compound & symmetry & theory & result \\
\hline
KRa2IO6 & Fm-3m & r²SCAN & first-neighbor distance r(I–O) 1.88 Å; first-neighbor distance r(K–O) 2.49 Å; first-neighbor distance r(Ra–O) 3.11 Å \\
Zr2Ir5Ga & Pbam & r²SCAN & first-neighbor distance r(Ir–Ga) 2.65 Å; first-neighbor distance r(Zr–Ir) 2.74 Å; shortest Ir–Ir distance 2.75 Å \\
tetragonal ZnTiZr & P4/nmm & r²SCAN & shortest Zn–Zn distance 2.61 Å; shortest Ti–Ti distance 2.88 Å; first-neighbor distance r(Zr–Zn) 2.96 Å \\
triclinic PbHCl$_{3}$ & P$\bar{1}$ & r²SCAN+rVV10 & first-neighbor distance r(H–Cl) 1.33 Å; first-neighbor distance r(Pb–Cl) 2.71 Å \\
monoclinic Y$_{4}$La$_{3}$S$_{8}$ & C2/m & r²SCAN & first-neighbor distance r(Y–S) 2.76 Å; first-neighbor distance r(La–S) 2.85 Å \\
SrPt2In2 & I4/mmm & r²SCAN & shortest Pt–Pt distance 2.62 Å; first-neighbor distance r(Pt–In) 2.74 Å; first-neighbor distance r(Sr–Pt) 3.41 Å \\
orthorhombic Li$_{2}$NaI$_{2}$Br & Cmc2$_{1}$ & r²SCAN+rVV10 & first-neighbor distance r(Li–Br) 2.51 Å; first-neighbor distance r(Li–I) 2.75 Å; first-neighbor distance r(Na–Br) 2.82 Å \\
monoclinic PtSr$_{2}$Ge$_{2}$ & C2/m & r²SCAN & first-neighbor distance r(Pt–Ge) 2.52 Å; first-neighbor distance r(Sr–Ge) 3.21 Å \\
orthorhombic Pb$_{4}$NaKRb$_{2}$ & Cmcm & r²SCAN & shortest Pb–Pb distance 3.07 Å; first-neighbor distance r(Na–Pb) 3.28 Å; first-neighbor distance r(Rb–Pb) 3.68 Å; first-neighbor distance r(K–Pb) 3.91 Å \\
Na4CdH6 & Cc & r²SCAN & first-neighbor distance r(Cd–H) 1.79 Å; first-neighbor distance r(Na–H) 2.21 Å \\
DyZn3 & Pnma & r²SCAN & shortest Zn–Zn distance 2.54 Å; first-neighbor distance r(Dy–Zn) 2.96 Å \\
monoclinic PuCeBr$_{6}$ & C2/m & r²SCAN+rVV10 & first-neighbor distance r(Pu–Br) 2.87 Å; first-neighbor distance r(Ce–Br) 2.90 Å \\
monoclinic MgAs$_{4}$ & P2$_{1}$/c & r²SCAN & shortest As–As distance 2.42 Å; first-neighbor distance r(Mg–As) 2.73 Å \\
cubic Pd$_{3}$Te & Fm$\bar{3}$m & r²SCAN & shortest Pd–Pd distance 2.80 Å; first-neighbor distance r(Pd–Te) 2.80 Å \\
RhPd14Ag & Amm2 & r²SCAN & shortest Pd–Pd distance 2.74 Å; first-neighbor distance r(Rh–Pd) 2.75 Å; first-neighbor distance r(Pd–Ag) 2.76 Å \\
tetragonal ULiNa$_{2}$O$_{4}$ & I4/mmm & r²SCAN+U & first-neighbor distance r(U–O) 2.00 Å; first-neighbor distance r(Li–O) 2.26 Å; first-neighbor distance r(Na–O) 2.33 Å \\
rhombohedral lanthanum chromium borate (LaCr$_{3}$(BO$_{3}$)$_{4}$) & R32 & r²SCAN+U & first-neighbor distance r(B–O) 1.36 Å; first-neighbor distance r(Cr–O) 1.94 Å; first-neighbor distance r(La–O) 2.44 Å \\
orthorhombic Ga$_{2}$InSr & Pnma & r²SCAN & shortest Ga–Ga distance 2.51 Å; first-neighbor distance r(In–Ga) 2.74 Å; first-neighbor distance r(Sr–Ga) 3.32 Å \\
tetragonal InPd$_{4}$Hf$_{3}$ & P4/mmm & r²SCAN & first-neighbor distance r(Hf–Pd) 2.81 Å; first-neighbor distance r(Pd–In) 2.91 Å \\
orthorhombic V$_{12}$Si$_{3}$P & Pmmm & r²SCAN & shortest V–V distance 2.29 Å; first-neighbor distance r(V–P) 2.58 Å; first-neighbor distance r(V–Si) 2.60 Å \\
orthorhombic Sc$_{3}$Sb & Pmmn & r²SCAN & shortest Sc–Sc distance 2.97 Å; first-neighbor distance r(Sc–Sb) 3.04 Å \\
orthorhombic In$_{2}$ZnIr$_{2}$RhY$_{3}$ & Amm2 & r²SCAN & first-neighbor distance r(Rh–Zn) 2.64 Å; first-neighbor distance r(Rh–In) 2.72 Å; first-neighbor distance r(Ir–Zn) 2.76 Å; first-neighbor distance r(Y–Ir) 2.93 Å; first-neighbor distance r(Y–Rh) 2.93 Å \\
orthorhombic ZrCuRbSe$_{2}$S & Cmcm & r²SCAN & first-neighbor distance r(Cu–S) 2.33 Å; first-neighbor distance r(Cu–Se) 2.41 Å; first-neighbor distance r(Zr–S) 2.62 Å; first-neighbor distance r(Rb–S) 3.38 Å \\
rhombohedral BeRb$_{2}$Cs$_{2}$Sb$_{2}$ & R$\bar{3}$m & r²SCAN+rVV10 & first-neighbor distance r(Be–Sb) 2.27 Å; first-neighbor distance r(Rb–Sb) 3.62 Å; first-neighbor distance r(Cs–Be) 3.75 Å \\
trigonal Zn$_{2}$MgO$_{3}$ & P$\bar{3}$m1 & r²SCAN & first-neighbor distance r(Mg–O) 2.10 Å; first-neighbor distance r(Zn–O) 2.13 Å \\
AgPuH2Br8 & P-1 & r²SCAN+rVV10 & first-neighbor distance r(H–Br) 1.45 Å; first-neighbor distance r(Ag–Br) 2.67 Å; first-neighbor distance r(Pu–Br) 2.73 Å \\
Li2IBr & P3m1 & r²SCAN+rVV10 & first-neighbor distance r(Li–Br) 2.50 Å; first-neighbor distance r(Li–I) 2.70 Å \\
orthorhombic ZnEu$_{2}$P$_{2}$ & Cmc2$_{1}$ & r²SCAN & first-neighbor distance r(Zn–P) 2.43 Å; first-neighbor distance r(Eu–P) 2.86 Å \\
LaMgCo & P-1 & r²SCAN & first-neighbor distance r(La–Co) 2.45 Å; first-neighbor distance r(Mg–Co) 2.70 Å \\
CaPdAsO6 & P312 & r²SCAN & first-neighbor distance r(As–O) 1.83 Å; first-neighbor distance r(Pd–O) 1.97 Å; first-neighbor distance r(Ca–O) 2.36 Å \\
NaAc2TaS6 & R-3 & r²SCAN+rVV10 & first-neighbor distance r(Ta–S) 2.43 Å; first-neighbor distance r(Na–S) 2.67 Å; first-neighbor distance r(Ac–S) 2.95 Å \\
tetragonal Al$_{2}$RhFe & I4/mmm & r²SCAN & first-neighbor distance r(Fe–Al) 2.57 Å; first-neighbor distance r(Rh–Al) 2.57 Å \\